DFT results

1. monoclinic Al5GaP4As2 [Cm]: GFN1-xTB (tight binding) cell volume (24 atoms) 518.9 Å³
2. monoclinic LaSc4InN6 [C2/m]: PBEsol cell volume (24 atoms) 303.3 Å³, volume per atom 12.64 Å³
3. tetragonal MgMo2Rh3 [P4/mmm]: MACE-MPA-0 (machine-learned potential) unit-cell volume (6 atoms) 90.07 Å³, volume per atom 15.01 Å³
4. tetragonal ThSiTe [I4/mmm]: r2SCAN+rVV10 volume of the conventional unit cell 318.7 Å³, number of formula units Z 4